First-principles data

Task: estimate the isotropic Eliashberg theory in r²SCAN result for orthorhombic HoCoGe₃ in No. 65.
Answer: Tc (isotropic Migdal–Eliashberg) 2.8 K

Q: What does isotropic Eliashberg theory in r²SCAN give for CaRhAs2 in Pnma?
A: The Tc (isotropic Migdal–Eliashberg) is 0.5 K.